Simulation summary

Calculations on Ga2Ti7 (P-3m1, #164) with DFT (r2SCAN) yield a Curie temperature of 171 K, a magnetic transition temperature from mean-field theory (MFT) of 246 K, a θ_CW of -132 K and a magnon bandwidth of 216 meV.

With DFT (r2SCAN), we obtain for ZnMgYLa (P4mm, #99) a d ln M/d ln V of 5.41 and a bulk modulus B of 44.0 GPa.

With r2SCAN+U, we obtain for Bi2FeCrO6 (R3) (remark: without LO-TO splitting) a maximum zone-center phonon frequency (no LO-TO splitting) of 674 1/cm.

With r2SCAN+U, we obtain for SrNiSe2O8 (R-3, #148) a Sr-projected mean phonon frequency of 88 1/cm, a Ni-projected mean phonon frequency of 214 1/cm, a Se-projected mean phonon frequency of 340 1/cm and an O-projected mean phonon frequency of 453 1/cm.

Calculations on Y2RuGe2 (C2/m) with DFT (r2SCAN) yield a 4p orbital population per Ge atom (occupied states) of 2.9 and a centroid of the occupied Ge 4p PDOS (E_F = 0) of -3.00 eV.

With DFT (r2SCAN), we obtain for Ga2Zn2Sr (I4/mmm, #139) an unscreened Drude plasma energy of 6.62 eV, a lowest unscreened intraband plasma energy over electric-field directions of 5.73 eV, a lowest plasmon excitation energy of 12.09 eV, a localized surface plasmon resonance quality factor −ε_1/ε_2 at 633 nm of 1.2, a solar absorptance α_s (opaque) of 33 % and a visible light transmission (VLT) through a 10 nm film of 35 %.

Calculations on Cu4Mo (R-3m, #166) (on the lattice of MoPd4) with EAM (force field) (remark: without LO-TO splitting) yield a maximum zone-center phonon frequency (no LO-TO splitting) of 161 1/cm.

Calculations on Ga2Au4Zr (R-3m, #166) with DFT (r2SCAN) yield a hyperbolic bandwidth of 0.00 eV and an average interband ε₂ between 800 and 2500 nm of 43.

Calculations on GdN3O9 (P21/c, #14) with r2SCAN+rVV10 yield an E_hull of 0.0 meV per atom, a cohesive energy E_c of 4.48 eV per atom and a crystallographic density D_x of 3.50 g/cm^3.

Calculations on BiSn4SbTe2 (P2/m, #10) with r2SCAN+rVV10 yield a L* value of 90, a CIELAB a* of -1, a b* coordinate in CIELAB colour space of -3 and a C* value in CIELAB color space of 3.

Calculations on Ca5Ag2Bi5 (C2/m) with r2SCAN+rVV10 yield a L* value of 75, a CIELAB a* of 2, a b* coordinate in CIELAB colour space of -2 and a C* value in CIELAB color space of 3.

Calculations on GeSi2O6 (C2, #5) (ion: Cu, by: interstitial, directions: 1) with r2SCAN (on a learned potential's structures, which DFT didn't relax again where its forces were small, with any size correction from that potential's own relaxations) yield a lowest energy barrier for long-range migration of interstitial Cu of 0.133 eV.